double perovskite barium nickel tungstate, temperature: 300, mass of: Ba, mass: 40.0; Boltzmann equation in the hybrid HSE06, with Ba's mass set to 40 (remark: without scattering by spins); mean lattice thermal conductivity at 300 K by the Boltzmann equation in HSE06, with one element's mass changed 6.57 W/(m K); lattice thermal conductivity in its best direction at 300 K by the Boltzmann equation in HSE06, with one element's mass changed 6.57 W/(m K); lattice thermal conductivity in its worst direction at 300 K by the Boltzmann equation in HSE06, with one element's mass changed 6.57 W/(m K); ratio of the best direction's lattice thermal conductivity to the worst's at 300 K by the Boltzmann equation in HSE06, with one element's mass changed 1.00; mean lattice thermal conductivity with one isotope of each element at 300 K by the Boltzmann equation in HSE06, with one element's mass changed 6.63 W/(m K); lattice thermal conductivity along a at 300 K by the Boltzmann equation in HSE06, with one element's mass changed 6.57 W/(m K)